First-principles data

| compound | symmetry | system | theory | computed gap at face [eV] |
|---|---|---|---|---|
| uranyl selenite | P2_1/m | (1 0 1) facet, 2 O termination above 2 O and O | r²SCAN+rVV10 | 2.27 |
| diindium pentatelluride | C2/m | (1 0 -1) facet, a half layer of Te termination above Te and Te | r²SCAN+rVV10 | 0.82 |
| Yb2O2(CN2) | P-3m1 | (10-10) facet, a half layer of CN2 termination above YbO | r²SCAN | 0.40 |